DFT results

[r²SCAN] TiFeCoNi (Pmmm): bare conduction-electron plasma energy E_p = 4.17 eV, lowest principal unscreened plasma frequency = 3.99 eV, lowest bulk plasmon energy = 13.35 eV, absorptance averaged over the solar spectrum in the opaque limit = 41 %, light transmittance τ_v of a 10 nm layer = 10 %, width of the energy range where the principal components of Re ε differ in sign = 0.00 eV
[r²SCAN] MgPd₈Sb₂ (No. 71) (remark: metallic, and in good metals electrons carry most of the heat): ratio of bulk to shear moduli (K/G) = 3.12, longitudinal sound velocity = 4.48 km s⁻¹, shear sound velocity = 2.12 km s⁻¹, average acoustic velocity = 2.39 km s⁻¹, Θ_D = 279 K, lower limit of lattice thermal conductivity = 0.75 W/(m·K)